DFT results

compound  symmetry  case  theory  result
Ge8SSe2Te5  P1  neutral Se vacancy (site 2 of 2), 48-atom cell  PBEsol  avg. 1NN radial relaxation around the defect (+ outward, − inward) -0.311 Å; maximum displacement of a host atom from its unrelaxed position 1.052 Å
gunningite (ZnSO₄·H₂O)  -  (011)-oriented surface  r2SCAN+rVV10  surface IP 7.77 eV
AuAgF₆  #148  electrons  HSE06 with spin–orbit coupling  Seebeck coefficient (1e+18 cm⁻³ doping, 600 K) -750 μV/K; Seebeck coefficient (1e+19 cm⁻³ doping, 600 K) -552 μV/K; Seebeck coefficient (1e+20 cm⁻³ doping, 600 K) -354 μV/K; Seebeck coefficient (1e+21 cm⁻³ doping, 600 K) -164 μV/K
C₆H₂N₁₄O₄  #14  -  r2SCAN+rVV10  E_hull 616 meV per atom; atomisation energy per atom 4.76 eV per atom; ρ 1.91 g/cm^3